DFT results

Crystal & Symmetry & Case & Functional & Result \\
\hline
Ba$_3$Ta$_2$O$_8$ (barium tantalum oxide) & R$\bar{3}$m, no. 166 & p-type conduction & HSE06 + SOC & Seebeck coefficient at 900 K (doping 1e+18 per cm³) 865 μV/K; Seebeck coefficient at 900 K (doping 1e+19 per cm³) 667 μV/K; Seebeck coefficient at 900 K (doping 1e+20 per cm³) 468 μV/K; Seebeck coefficient at 900 K (doping 1e+21 per cm³) 270 μV/K \\
C$_{16}$H$_{12}$Cl$_2$CuN$_2$O$_6$ & P$\bar{1}$, no. 2 & - & r2SCAN+rVV10 & mean Bader basin volume (N) 13.2 Å³; mean Bader basin volume (H) 5.3 Å³; mean Bader basin volume (Cu) 10.2 Å³; mean Bader basin volume (C) 10.1 Å³; mean Bader basin volume (O) 15.8 Å³; mean Bader basin volume (Cl) 17.4 Å³ \\
C$_{15}$H$_{16}$N$_2$OS & P2$_1$, no. 4 & - & r2SCAN+rVV10 & distance to the next valence band 0.00 eV \\
CdZn$_6$Se$_7$ (cadmium zinc selenide) & R3m, no. 160 & - & DD-RSH-CAM & calculated smallest direct gap 2.209 eV \\
tetragonal copper cadmium germanium selenide & - & - & r2SCAN meta-GGA & shear modulus 25 GPa; Young's modulus 66 GPa \\
PtZn3 & P4/mmm & - & DFT (PBEsol) & resistivity times mean free path, ρλ (mean over directions) 9.428 10⁻¹⁶ Ω m²; resistivity times mean free path, ρλ (in the basal plane) 10.55 10⁻¹⁶ Ω m²; resistivity times mean free path, ρλ (along c) 7.776 10⁻¹⁶ Ω m²; Poisson's ratio (Hill average) 0.391; longitudinal speed of sound in a polycrystal 3.723 km/s; transverse speed of sound in a polycrystal 1.577 km/s \\
C$_7$H$_7$CuNO$_6$ & C2/c, no. 15 & - & r2SCAN+rVV10 & electrons per atom (filled shells, C 2p) 2.4; band centre from the valence band top (filled shells, C 2p) -5.64 eV; electrons per atom (filled shells, O 2p) 4.8; band centre from the valence band top (filled shells, O 2p) -3.98 eV \\
CV2 & P-3m1 & +2.4% uniaxial strain along [11-20], other dimensions held & HISS & lowest optical phonon at the zone centre (negative if imaginary) 126.9 cm⁻¹ \\
Ni$_{15}$RhGe$_4$ (nickel rhodium germanide) & P4/mmm, no. 123 & - & r2SCAN + SOC & magnetic anisotropy constant -0.50 MJ/m³; magnetic anisotropy energy -0.12 meV per magnetic atom; spin magnetisation 0.28 T \\
InAl3BAs5 & R3m & - & PET-OMat-S (machine-learned potential) & lowest optical phonon at the zone centre (negative if imaginary) 37.06 cm⁻¹ \\
Li2LaAcF8 & I-4 & - & r2SCAN shifted to the HSE06 gap & refractive index at long wavelengths 1.49; electronic permittivity 2.22; refractive index at 589 nm 1.50; birefringence at long wavelengths 0.018; birefringence at 589 nm 0.019; Abbe number 100 \\
ScZr$_2$TiO (scandium zirconium titanium oxide) & P4/mmm, no. 123 & - & r2SCAN meta-GGA & largest spin moment within a sphere 0.96 μB \\